Simulation summary

When Ba3SrCa2Mo2O12 (space group P-4m2) is calculated with r2SCAN meta-GGA, the mean Ba Bader volume is 23.0 Å3, the mean Sr Bader volume is 18.1 Å3, the mean Ca Bader volume is 10.6 Å3, the mean Mo Bader volume is 8.2 Å3 and the mean O Bader volume is 13.9 Å3.
When Pd15PtZn4 (space group P4/mmm, #123) is calculated with r2SCAN meta-GGA, the mean Pd Bader volume is 15.4 Å3, the mean Pt Bader volume is 16.9 Å3 and the mean Zn Bader volume is 11.1 Å3.
We ran r2SCAN meta-GGA on SrMg2MnSe4 (space group Cmcm, #63) and found that its mean Sr Bader volume is 19.4 Å3, its mean Mg Bader volume is 6.5 Å3, its mean Mn Bader volume is 13.1 Å3 and its mean Se Bader volume is 35.9 Å3.
We ran r2SCAN meta-GGA on Ba3Pd2Sn2 (space group Pbcm, #57) and found that its mean Ba Bader volume is 29.5 Å3, its mean Pd Bader volume is 27.2 Å3 and its mean Sn Bader volume is 37.3 Å3.
We ran r2SCAN meta-GGA on Mg2HfRh5B2 (space group P4/mbm, #127) and found that its mean Mg Bader volume is 5.5 Å3, its mean Hf Bader volume is 12.4 Å3, its mean Rh Bader volume is 19.4 Å3 and its mean B Bader volume is 7.7 Å3.
When Pb2NiWO6 (space group Fm-3m, #225) is calculated with r2SCAN+U, the mean Pb Bader volume is 19.0 Å3, the mean Ni Bader volume is 8.3 Å3, the mean W Bader volume is 8.3 Å3 and the mean O Bader volume is 11.9 Å3.
When HfZn16 (space group Cmcm, #63) is calculated with r2SCAN meta-GGA, the mean Hf Bader volume is 14.5 Å3 and the mean Zn Bader volume is 14.8 Å3.
When Na2Nb2MoS6 (space group R32, #155) is calculated with r2SCAN meta-GGA, the mean Na Bader volume is 9.6 Å3, the mean Nb Bader volume is 12.8 Å3, the mean Mo Bader volume is 13.8 Å3 and the mean S Bader volume is 25.1 Å3.
When C30H39N3O7 (space group P1) is calculated with r2SCAN+rVV10, the mean C Bader volume is 8.9 Å3, the mean H Bader volume is 6.4 Å3, the mean O Bader volume is 16.1 Å3 and the mean N Bader volume is 11.8 Å3.
When Ac2ONF (space group P3m1, #156) is calculated with r2SCAN meta-GGA, the mean Ac Bader volume is 23.4 Å3, the mean O Bader volume is 15.3 Å3, the mean N Bader volume is 19.2 Å3 and the mean F Bader volume is 14.3 Å3.
We ran r2SCAN+rVV10 on C10H12CdN10O4S2 (space group P2_1/c, #14) and found that its mean Cd Bader volume is 15.5 Å3, its mean C Bader volume is 8.4 Å3, its mean O Bader volume is 16.9 Å3, its mean N Bader volume is 14.1 Å3, its mean H Bader volume is 5.1 Å3 and its mean S Bader volume is 30.5 Å3.
When ordered La2PTe0.5Se0.5 (space group P2/m, #10) is calculated with r2SCAN+rVV10, the mean La Bader volume is 23.2 Å3, the mean P Bader volume is 32.7 Å3, the mean Te Bader volume is 40.5 Å3 and the mean Se Bader volume is 35.1 Å3.
When Nb2CuZn (space group P4/mmm, #123) is calculated with r2SCAN meta-GGA, the mean Nb Bader volume is 15.6 Å3, the mean Cu Bader volume is 15.1 Å3 and the mean Zn Bader volume is 15.0 Å3.
We ran r2SCAN meta-GGA on CsRb2Tl3F6 (space group C2/m, #12) and found that its mean Cs Bader volume is 34.2 Å3, its mean Rb Bader volume is 25.5 Å3, its mean Tl Bader volume is 29.9 Å3 and its mean F Bader volume is 16.6 Å3.
When Mg3SnN (space group Pm-3m, #221) is calculated with r2SCAN meta-GGA, the mean Mg Bader volume is 5.8 Å3, the mean Sn Bader volume is 44.6 Å3 and the mean N Bader volume is 20.7 Å3.
When Cs2CaPu3O12 (space group P-1, #2) is calculated with r2SCAN+U, the mean Cs Bader volume is 40.7 Å3, the mean Ca Bader volume is 11.8 Å3, the mean Pu Bader volume is 13.5 Å3 and the mean O Bader volume is 16.8 Å3.
When RbAuSe (space group Pmma) is calculated with r2SCAN+rVV10, the mean Rb Bader volume is 27.6 Å3, the mean Au Bader volume is 29.3 Å3 and the mean Se Bader volume is 36.4 Å3.
When RbSe3S (space group P-1, #2) is calculated with r2SCAN+rVV10, the mean Rb Bader volume is 28.4 Å3, the mean Se Bader volume is 33.0 Å3 and the mean S Bader volume is 30.3 Å3.
When Ta2NbMo3 (space group P4/mmm, #123) is calculated with r2SCAN meta-GGA, the mean Ta Bader volume is 15.6 Å3, the mean Nb Bader volume is 15.0 Å3 and the mean Mo Bader volume is 17.9 Å3.
When Na3Mn2PaTe6 (space group C2/m) is calculated with r2SCAN+rVV10, the mean Na Bader volume is 10.0 Å3, the mean Mn Bader volume is 14.3 Å3, the mean Pa Bader volume is 21.9 Å3 and the mean Te Bader volume is 44.3 Å3.
When Ca2V(PO4)(P2O7) (space group P21/c) is calculated with r2SCAN+U, the mean Ca Bader volume is 12.3 Å3, the mean V Bader volume is 8.1 Å3, the mean P Bader volume is 2.8 Å3 and the mean O Bader volume is 14.5 Å3.
We ran r2SCAN meta-GGA on EuPd2P2 (space group I4/mmm, #139) and found that its mean Eu Bader volume is 17.7 Å3, its mean Pd Bader volume is 17.0 Å3 and its mean P Bader volume is 17.0 Å3.
We ran r2SCAN+rVV10 on Rb2HfS3 (space group Cmcm, #63) and found that its mean Rb Bader volume is 29.0 Å3, its mean Hf Bader volume is 13.6 Å3 and its mean S Bader volume is 36.2 Å3.
When Ge2ON2 (space group Imm2, #44) is calculated with r2SCAN meta-GGA, the mean Ge Bader volume is 8.6 Å3, the mean O Bader volume is 17.2 Å3 and the mean N Bader volume is 17.0 Å3.